Simulation summary

Cu15O12(AsO4)2 (P-1, No. 2)
functional: DFT (r2SCAN)
FM stabilisation energy against the most favourable competing order: -43 meV per magnetic atom

Mg3V7Si5O20 (C2/m, No. 12)
functional: r²SCAN+U
FM stabilisation energy against the most favourable competing order: -302 meV per magnetic atom

LiCu3Mn5O12 (lithium copper manganese oxide) (I212121, No. 24)
functional: r²SCAN+U
FM stabilisation energy against the most favourable competing order: 16 meV per magnetic atom